We ran r2SCAN + spin-orbit coupling on n-type conduction in lithium aluminum diselenide [Pna21, No. 33] and found that its Seebeck coefficient at room temperature and a carrier concentration of 1e+18 cm⁻³ is -349 μV/K, its Seebeck coefficient at room temperature and a carrier concentration of 1e+19 cm⁻³ is -179 μV/K, its Seebeck coefficient at room temperature and a carrier concentration of 1e+20 cm⁻³ is -144 μV/K and its Seebeck coefficient at room temperature and a carrier concentration of 1e+21 cm⁻³ is -60 μV/K.
We ran r2SCAN + spin-orbit coupling on n-type conduction in Na3H5Se4O16 [P-1, No. 2] and found that its Seebeck coefficient at room temperature and a carrier concentration of 1e+18 cm⁻³ is -435 μV/K, its Seebeck coefficient at room temperature and a carrier concentration of 1e+19 cm⁻³ is -242 μV/K, its Seebeck coefficient at room temperature and a carrier concentration of 1e+20 cm⁻³ is -85 μV/K and its Seebeck coefficient at room temperature and a carrier concentration of 1e+21 cm⁻³ is -19 μV/K.
When n-type conduction in diantimony tritelluride [C2/m, No. 12] is calculated with r2SCAN + spin-orbit coupling (remark: The undoped crystal's own electrons and holes change the coefficient by 10 μV/K or more up to 10¹⁹ per cm³ at 600 K and up to 10²⁰ at 900 K, and the second set's often at heavier doping and lower temperature too. Those values hang on the gap, and on giving electrons and holes the same relaxation time. r2SCAN usually makes a gap too narrow. HSE06 gives these bands a gap of 0.38 eV), the Seebeck coefficient at room temperature and a carrier concentration of 1e+18 cm⁻³ is -388 μV/K, the Seebeck coefficient at room temperature and a carrier concentration of 1e+19 cm⁻³ is -216 μV/K, the Seebeck coefficient at room temperature and a carrier concentration of 1e+20 cm⁻³ is -76 μV/K and the Seebeck coefficient at room temperature and a carrier concentration of 1e+21 cm⁻³ is -25 μV/K.
We ran HSE06 + spin-orbit coupling on holes in the valence band of Bi2TiO5 [Cmc21, No. 36] and found that its Seebeck coefficient at room temperature and a carrier concentration of 1e+18 cm⁻³ is 640 μV/K, its Seebeck coefficient at room temperature and a carrier concentration of 1e+19 cm⁻³ is 443 μV/K, its Seebeck coefficient at room temperature and a carrier concentration of 1e+20 cm⁻³ is 254 μV/K and its Seebeck coefficient at room temperature and a carrier concentration of 1e+21 cm⁻³ is 113 μV/K.